According to r2SCAN+rVV10 with HSE06 band edges, F-43m ZnTe(100) on Fm-3m PbS(100) has an Ev(ZnTe) - Ev(PbS) of 0.149 eV and an Ec(ZnTe) - Ec(PbS) of 1.74 eV.